## Cs3Ni2O5 in Cmmm
DFT (r2SCAN) results
unit cell volume (Z = 2): 500.2 Å³

## NiAs₂O₆ in P3̄1m, #162
DFT-PBE results
unit cell volume: 91.34 Å³
number of atoms in the cell: 9

## Ag₂CdGeO₄ in Pbcn, #60
DFT (r2SCAN) results
unit cell volume: 424.0 Å³
number of atoms in the cell: 32

## Ni2P2O7 in C2/m
DFT (r2SCAN) results
unit cell volume (22 atoms): 229.9 Å³

## Cd4SSe3 in Cm
DFT-PBE results
unit cell volume (16 atoms): 461.9 Å³

## rhombohedral BiFeO₃ in R3c, #161
r2SCAN0 results
unit cell volume (hexagonal axes, 30 atoms): 371.7 Å³
volume per atom: 12.39 Å³

## α-WO₃ in P4/nmm, #129
DFT-PBEsol results
unit cell volume (8 atoms): 111.2 Å³

## Sr₂TiSnO₆ in P4/mmm, #123
PET-OMAD-S (machine-learned potential) results
unit cell volume: 125.7 Å³
number of atoms in the cell: 10

## C2H4O2SSe in Pc
HSE06+D3 results
unit cell volume: 239.6 Å³
number of atoms in the cell: 20

## Sn3Cl2Br4 in P-3m1
rVV10 results
unit cell volume: 295.1 Å³
number of formula units Z: 1
volume per atom: 32.78 Å³

## K₃LiHg₂F₉ in P3̄m1, #164
DFT (r2SCAN) results
unit cell volume: 233.7 Å³
number of atoms in the cell: 15
volume per atom: 15.58 Å³

## PdCuMg2 in P4/mmm
DFT-PBEsol results
unit cell volume (Z = 1): 61.38 Å³

## Ru₄Cu₃Ag in R3̄m, #166
DFT-PBE results
unit cell volume (hexagonal axes): 332.1 Å³
number of atoms in the cell: 24
volume per atom: 13.84 Å³

## NiAu₄ in I4/m, #87
DFT (r2SCAN) results
unit cell volume (Z = 2): 161.9 Å³
volume per atom: 16.19 Å³

## MgB₁₂H₁₂ in R3, #146
DFT (r2SCAN) results
unit cell volume (hexagonal axes, 75 atoms): 669.8 Å³

## CLYC (Cs₂LiYCl₆)
r2SCAN+rVV10 results
unit cell volume: 1120 Å³
number of formula units Z: 4

## Zr2Cu2Ag2InAl in P-4m2
r2SCAN+SOC results
unit cell volume: 137.5 Å³
number of formula units Z: 1

## BaGaN in P4/nmm, #129
DFT (r2SCAN) results
unit cell volume: 132.3 Å³
number of atoms in the cell: 6
volume per atom: 22.05 Å³

## InB in P1̄, #2
DFT (r2SCAN) results
unit cell volume: 1262 Å³
number of atoms in the cell: 72
volume per atom: 17.53 Å³

## NaAsBr4 in C2/c
r2SCAN+rVV10 results
unit cell volume (Z = 4): 708.5 Å³

## As₂Te₂Se in Immm, #71
MACE-MPA-0 (machine-learned potential) results
unit cell volume: 270.5 Å³
number of formula units Z: 2

## La₂CuN₃ in Immm, #71
DFT-PBEsol results
unit cell volume: 175.2 Å³
number of atoms in the cell: 12

## Zr₃Te₂S₄ in P3m1, #156
r2SCAN+rVV10 results
unit cell volume (9 atoms): 229.6 Å³
volume per atom: 25.51 Å³

## RbAuCl₄ in C2/c, #15
HSE06+D3 results
unit cell volume (24 atoms): 675.8 Å³
volume per atom: 28.16 Å³

## HfC in P63/mmc
DFT-PBE results
unit cell volume (4 atoms): 59.46 Å³

## rock salt BP
DFT-PBE results
unit cell volume (Z = 4): 81.02 Å³

## Ge₂Si₅C in Cm, #8
DFT-PBEsol results
unit cell volume: 300.6 Å³
number of formula units Z: 2
volume per atom: 18.79 Å³

## V2MoFe in Fm-3m
PET-OMat-S (machine-learned potential) results
unit cell volume: 210.0 Å³
number of formula units Z: 4
volume per atom: 13.13 Å³

## Nb₂PtTe₆ in C2/m, #12
vdW-DF-cx results
unit cell volume (Z = 2): 469.6 Å³

## Rh₄Cu₂In₂BC in I4/mmm, #139
r2SCAN+SOC results
unit cell volume (20 atoms): 267.8 Å³
volume per atom: 13.39 Å³

## Sr₂Zr₂Ni₃O₈ in I4/mmm, #139
DFT-PBEsol results
unit cell volume (30 atoms): 376.1 Å³

## AgCuIn6 in C2/m
DFT-PBE results
unit cell volume: 406.5 Å³
number of formula units Z: 2